DFT results

- AgRhMg (#156): r²SCAN elastic constant (C11) 200 GPa, elastic constant (C12) 96.3 GPa, elastic constant (C13) 68.0 GPa, elastic constant (C33) 221 GPa, elastic constant (C44) 38.1 GPa, elastic constant (C14) 29.7 GPa